Simulation summary

| formula | space group | functional | remark | result |
|---|---|---|---|---|
| V2InAgO7 | C2 | hybrid DFT (HSE06) | - | cell volume V 310.4 Å³; number of atoms in the cell 22; volume per atom 14.11 Å³ |
| La2F3Br3 | P-6 | DFT-PBEsol | - | cell volume V (Z = 1) 170.2 Å³; volume per atom 21.28 Å³ |
| C18H4Cl4As4S4 | P-1 | r2SCAN+D3(BJ) | - | cell volume V (Z = 1) 541.6 Å³ |
| LiPd2Sc | Fm-3m | DFT (r2SCAN) | - | cell volume V (Z = 4) 252.1 Å³; volume per atom 15.76 Å³ |
| HfSiO4 | P63mc | DFT-PBEsol | - | cell volume V 280.3 Å³; number of formula units Z 2; volume per atom 23.36 Å³ |
| α-nitrogen (N) | - | r2SCAN+D3(BJ) | doubtful: two programs disagree under rev-vdW-DF2 | cell volume V (8 atoms) 157.9 Å³; volume per atom 19.74 Å³ |
| RuY2Ca | P4/mmm | DFT-PBEsol | - | cell volume V 109.2 Å³; number of atoms in the cell 4 |
| InAu2PdSb2 | P-4m2 | r2SCAN-L | - | cell volume V 141.5 Å³; number of atoms in the cell 6 |
| AuAg2K3F6 | C2/m | HISS+SOC | - | cell volume V 538.0 Å³; number of formula units Z 2 |
| Ga2Pt2ScAl | P-3m1 | PET-MAD-S 1.6 (machine-learned potential) | - | cell volume V 96.93 Å³; number of formula units Z 1; volume per atom 16.16 Å³ |
| NbHf | R-3m | DFT-PBE | - | cell volume V (hexagonal axes, 6 atoms) 122.3 Å³; volume per atom 20.39 Å³ |
| ThCr2Si2-type Ru2BaAs2 | I4/mmm | PET-OMAD-S (machine-learned potential) | - | cell volume V 208.2 Å³; number of atoms in the cell 10; volume per atom 20.82 Å³ |
| NbZrC2 | P4/mmm | PET-MAD-S 1.6 (machine-learned potential) | - | cell volume V 48.31 Å³; number of atoms in the cell 4 |
| MgSbO2Br | P2_1/m | r2SCAN+rVV10 | - | cell volume V (10 atoms) 174.1 Å³ |
| CrN2 | P-6m2 | DFT-PBEsol | - | cell volume V 22.96 Å³; number of formula units Z 1 |
| CaLa2Ga | P4/mmm | DFT (r2SCAN) | - | cell volume V 121.9 Å³; number of formula units Z 1; volume per atom 30.48 Å³ |
| CdPrKSe3 | Cmcm | MACE-MPA-0 (machine-learned potential) | - | cell volume V (Z = 4) 755.9 Å³ |
| Na2Ba2V3F12 | P-3 | r2SCAN+U | - | cell volume V 279.3 Å³; number of atoms in the cell 19 |
| Fe2LuB2C | Fmmm | PET-OMat-S (machine-learned potential) | - | cell volume V 258.3 Å³; number of atoms in the cell 24 |
| YMnO3 | P63cm | rVV10 | - | cell volume V 379.8 Å³; number of formula units Z 6 |
| ordered LaCuAl0.5Ga2.5 | Amm2 | DFT-PBEsol | - | cell volume V 373.6 Å³; number of atoms in the cell 20 |
| NbNa2SbO6 | Imma | DFT (r2SCAN) | - | cell volume V (40 atoms) 554.4 Å³; volume per atom 13.86 Å³ |
| Cs2RbCl3 | I4/mmm | DFT-PBE | - | cell volume V 506.6 Å³; number of formula units Z 2; volume per atom 42.22 Å³ |
| L12 Ir3Ta | - | DFT-PBEsol | - | cell volume V 58.66 Å³; number of formula units Z 1 |